Computed values

Formula & Symmetry & Theory & Cell volume (hexagonal axes, 12 atoms) [Å³] \\
\hline
BaHfP2 & R-3m, no. 166 & PET-OMat-S (machine-learned potential) & 296.8 \\